First-principles data

CsLiAg2Te2 (P-3m1) was studied in DFT (PBEsol), where its cell volume (6 atoms) equals 168.2 Å³.

Within DFT (PBEsol), HfW2O8 (P213) is found to have a cell volume (44 atoms) of 770.9 Å³ and a volume per atom of 17.52 Å³.

Within GFN1-xTB (tight binding), 3C-SiC (F-43m) is found to have a cell volume (Z = 4) of 90.16 Å³.

W2PN3 (Cm) was studied in DFT (PBEsol), where its cell volume equals 130.6 Å³, its number of atoms in the cell equals 12 and its volume per atom equals 10.88 Å³.

Al8P7As (R3m) was studied in GFN1-xTB (tight binding), where its cell volume (hexagonal axes) equals 1031 Å³ and its number of formula units Z equals 3.

Within r2SCAN meta-GGA, VNi5Zn2 (I4/mmm) is found to have a cell volume (Z = 2) of 179.2 Å³ and a volume per atom of 11.20 Å³.

Within DFT (PBE), AuCr2RuO4 (C2/m) (remark: not the ground state) is found to have a cell volume (16 atoms) of 187.3 Å³ and a volume per atom of 11.71 Å³.

Within Stillinger-Weber (force field), CdZnSe2 (P-4m2) is found to have a cell volume of 100.4 Å³, a number of atoms in the cell of 4 and a volume per atom of 25.11 Å³.

WRuAl (P3112) was studied in mBEEF, where its cell volume equals 128.2 Å³, its number of formula units Z equals 3 and its volume per atom equals 14.24 Å³.

Within r2SCAN meta-GGA, La2ScNi2 (R-3) is found to have a cell volume (hexagonal axes) of 1042 Å³ and a number of atoms in the cell of 45.

Pb4SnSe5 (I4/mmm) was studied in LAK, where its cell volume (20 atoms) equals 619.6 Å³.

TmPdGa2 (Cmcm) was studied in r2SCAN meta-GGA, where its cell volume (Z = 4) equals 284.3 Å³ and its volume per atom equals 17.77 Å³.

Within HSE06 hybrid DFT, B2AsP (I-42d) is found to have a cell volume (Z = 4) of 200.3 Å³ and a volume per atom of 12.52 Å³.

NdRu2Si2 (I4/mmm) was studied in r2SCAN meta-GGA, where its cell volume equals 172.6 Å³ and its number of atoms in the cell equals 10.

NiPd5Si3 (I-4m2) was studied in HSEsol, where its cell volume equals 258.5 Å³ and its number of formula units Z equals 2.

Within DFT-LDA, L10 NiFe (P4/mmm) is found to have a cell volume of 20.62 Å³, a number of formula units Z of 1 and a volume per atom of 10.31 Å³.

Within r2SCAN meta-GGA, Mg4STe3 (Cm) (remark: doubtful: two programs disagree under PBEsol) is found to have a cell volume of 490.3 Å³ and a number of atoms in the cell of 16.

Within vdW-DF, Li2Mn3TaO8 (C2/m) is found to have a cell volume of 321.7 Å³ and a number of formula units Z of 2.

Sr6Sn2N (P-3m1) was studied in r2SCAN meta-GGA, where its cell volume equals 291.0 Å³, its number of formula units Z equals 1 and its volume per atom equals 32.33 Å³.

Within r2SCAN+rVV10, Cs2Nb3Re3Se6 (P-6) is found to have a cell volume (Z = 1) of 360.2 Å³ and a volume per atom of 25.73 Å³.

Within DFT (PBE), cadmium difluoride (P4_2/mnm) is found to have a cell volume (Z = 2) of 95.60 Å³.

K2BaTiO4 (Pnma) was studied in HSE06+D3, where its cell volume equals 547.2 Å³ and its number of atoms in the cell equals 32.

K2MgGeTe4 (I-42m) was studied in vdW-DF-cx, where its cell volume (16 atoms) equals 515.4 Å³.

Within r2SCAN meta-GGA, rubidium strontium fluoride (R-3) is found to have a cell volume (hexagonal axes, Z = 6) of 651.6 Å³ and a volume per atom of 21.72 Å³.

Tl2AuCoF6 (P-1) was studied in PBE+U, where its cell volume (Z = 1) equals 172.6 Å³.

BaV2F6 (P-31m) was studied in TM (remark: not the ground state), where its cell volume equals 145.2 Å³, its number of atoms in the cell equals 9 and its volume per atom equals 16.13 Å³.

Mn7Al2O10 (C2) was studied in r2SCAN+U, where its cell volume equals 496.7 Å³, its number of formula units Z equals 2 and its volume per atom equals 13.07 Å³.

BaGaSnH (P3m1) was studied in DFT-LDA, where its cell volume equals 90.06 Å³, its number of atoms in the cell equals 4 and its volume per atom equals 22.51 Å³.

Within DFT (PBEsol), ZrSi2O6 (C222) is found to have a cell volume of 308.6 Å³ and a number of formula units Z of 2.

HfOs (Pm-3m) was studied in r2SCAN meta-GGA, where its cell volume equals 34.16 Å³, its number of atoms in the cell equals 2 and its volume per atom equals 17.08 Å³.

PtPdSi2 (Pmc21) was studied in DFT-LDA, where its cell volume equals 115.6 Å³ and its number of formula units Z equals 2.

Within r2SCAN+rVV10, NaInSi2O6 pyroxene is found to have a cell volume of 460.4 Å³ and a number of atoms in the cell of 40.